{"compound": "Rb3Nb2Br9", "space_group": "P63/mmc, No. 194", "system": "(0001) surface plane, outermost layer Rb, subsurface 3 Br", "method": "r2SCAN+rVV10", "sphere-integrated magnetic moment of the topmost niobium atoms [Bohr magnetons]": 0.59}
{"compound": "ZnIrF6", "space_group": "R-3", "system": "(0001) surface, ending in half a plane of Zn over 3 F", "method": "r²SCAN", "sphere-integrated magnetic moment of the topmost iridium atoms [Bohr magnetons]": 0.48}
{"compound": "Sc4S", "space_group": "R-3m, No. 166", "system": "(01-15) surface plane, outermost layer Sc, subsurface Sc2S", "method": "r²SCAN", "sphere-integrated magnetic moment of the topmost scandium atoms [Bohr magnetons]": 0.40}
{"compound": "nickel phosphorus triselenide (NiPSe3)", "space_group": "C2/m, No. 12", "system": "(001) surface plane, outermost layer 3 Se, subsurface P", "method": "r2SCAN+rVV10", "sphere-integrated magnetic moment of the topmost nickel atoms [Bohr magnetons]": 1.32}
{"compound": "YAg2CuF8", "space_group": "P-1, No. 2", "system": "(001) surface plane, outermost layer half a layer of Cu, subsurface F", "method": "r²SCAN", "sphere-integrated magnetic moment of the topmost copper atoms [Bohr magnetons]": 0.69, "sphere-integrated magnetic moment of the topmost silver atoms [Bohr magnetons]": 0.34}
{"compound": "U2O2Te", "space_group": "I4/mmm, No. 139", "system": "(001) surface plane, outermost layer half a layer of Te, subsurface U", "method": "r²SCAN", "sphere-integrated magnetic moment of the topmost uranium atoms [Bohr magnetons]": 2.25}
{"compound": "PuRh2Si2", "space_group": "I4/mmm", "system": "(103) surface, ending in Rh over Si", "method": "r²SCAN", "sphere-integrated magnetic moment of the topmost plutonium atoms [Bohr magnetons]": 5.09}
{"compound": "YRuO4", "space_group": "P21/c, No. 14", "system": "(10-1) surface plane, outermost layer Y, subsurface RuO", "method": "r²SCAN", "sphere-integrated magnetic moment of the topmost ruthenium atoms [Bohr magnetons]": 0.41}
{"compound": "Fe2O(SO4)2", "space_group": "C2/m, No. 12", "system": "(11-1) surface plane, outermost layer O (out of OS), subsurface O, S (out of OS) and O", "method": "r2SCAN+U", "sphere-integrated magnetic moment of the topmost iron atoms [Bohr magnetons]": 3.91}
{"compound": "Sc2In", "space_group": "P63/mmc", "system": "(10-10) surface, ending in half a plane of Sc over ScIn", "method": "r²SCAN", "sphere-integrated magnetic moment of the topmost scandium atoms [Bohr magnetons]": 0.21}
{"compound": "Ni4Ir3", "space_group": "I4/mmm, No. 139", "system": "(101) surface plane, outermost layer half a layer of Ni, subsurface half a layer of Ir, half a layer of Ni, Ir, Ni and Ni", "method": "r²SCAN", "sphere-integrated magnetic moment of the topmost nickel atoms [Bohr magnetons]": 0.96, "sphere-integrated magnetic moment of the topmost iridium atoms [Bohr magnetons]": 0.67}
{"compound": "Sr2MnMoO6", "space_group": "P21/c", "system": "(010) surface, ending in O over O", "method": "r2SCAN+U", "sphere-integrated magnetic moment of the topmost manganese atoms [Bohr magnetons]": 3.91}
{"compound": "TiMnFeGe", "space_group": "F-43m, No. 216", "system": "(110) surface plane, outermost layer TiMnFeGe, subsurface TiMnFeGe", "method": "r²SCAN", "sphere-integrated magnetic moment of the topmost titanium atoms [Bohr magnetons]": 1.14, "sphere-integrated magnetic moment of the topmost manganese atoms [Bohr magnetons]": 3.79, "sphere-integrated magnetic moment of the topmost iron atoms [Bohr magnetons]": 2.58}
{"compound": "MgV4O10", "space_group": "P-1", "system": "(01-1) surface, ending in O (out of VO) over V (out of VO) and O", "method": "r2SCAN+U", "sphere-integrated magnetic moment of the topmost vanadium atoms [Bohr magnetons]": 0.64}
{"compound": "MnWF6", "space_group": "R-3", "system": "(01-12) surface, ending in F over 2 F", "method": "r2SCAN+U", "sphere-integrated magnetic moment of the topmost tungsten atoms [Bohr magnetons]": 0.84, "sphere-integrated magnetic moment of the topmost manganese atoms [Bohr magnetons]": 4.16}
{"compound": "nickel metaphosphate (NiP2O6)", "space_group": "C2/c, No. 15", "system": "(001) surface plane, outermost layer half a layer of O, subsurface half a layer of Ni, P, O, half a layer of O and O", "method": "r2SCAN+U", "sphere-integrated magnetic moment of the topmost nickel atoms [Bohr magnetons]": 1.63}
{"compound": "SrCoZn2Ga", "space_group": "P4/mmm, No. 123", "system": "(001) surface plane, outermost layer half a layer of SrGa, subsurface CoZn2", "method": "r²SCAN", "sphere-integrated magnetic moment of the topmost cobalt atoms [Bohr magnetons]": 1.19}
{"compound": "MgNi2O3(O2)", "space_group": "Cmcm, No. 63", "system": "(021) surface plane, outermost layer half a layer of Ni, subsurface half a layer of Mg, half a layer of O, half a layer of O, half a layer of O, half a layer of O, half a layer of Mg, half a layer of Ni and O", "method": "r²SCAN", "sphere-integrated magnetic moment of the topmost nickel atoms [Bohr magnetons]": 0.99, "sphere-integrated magnetic moment of the topmost oxygen atoms [Bohr magnetons]": 0.14}
{"compound": "HfFeP", "space_group": "Pnma, No. 62", "system": "(001) surface plane, outermost layer Fe, subsurface P", "method": "r²SCAN", "sphere-integrated magnetic moment of the topmost iron atoms [Bohr magnetons]": 2.76}
{"compound": "EuAuIn4", "space_group": "Cmcm", "system": "(112) surface, ending in In over Au", "method": "r²SCAN", "sphere-integrated magnetic moment of the topmost europium atoms [Bohr magnetons]": 6.90}
{"compound": "Mg4NiO5", "space_group": "C2/m, No. 12", "system": "(201) surface plane, outermost layer half a layer of Ni, subsurface O", "method": "r2SCAN+U", "sphere-integrated magnetic moment of the topmost nickel atoms [Bohr magnetons]": 1.53}
{"compound": "MgV4O10·4H2O", "space_group": "P-1, No. 2", "system": "(101) surface plane, outermost layer OH, subsurface H", "method": "r2SCAN+U", "sphere-integrated magnetic moment of the topmost vanadium atoms [Bohr magnetons]": 0.66}
{"compound": "MnPt2Cu", "space_group": "P4/mmm", "system": "(111) surface, ending in MnPt2Cu over MnPt2Cu", "method": "r²SCAN", "sphere-integrated magnetic moment of the topmost manganese atoms [Bohr magnetons]": 4.19}
{"compound": "europium hexaboride (EuB6)", "space_group": "Pm-3m, No. 221", "system": "(100) surface plane, outermost layer half a layer of Eu, subsurface B", "method": "r²SCAN", "sphere-integrated magnetic moment of the topmost europium atoms [Bohr magnetons]": 6.80}